formula & space group & method & volume of the unit cell [Å³] & number of atoms in the cell \\
\hline
Br5 I2 Mg2 Rb3 & I4/mmm & r2SCAN+rVV10 & 802.3 & 24 \\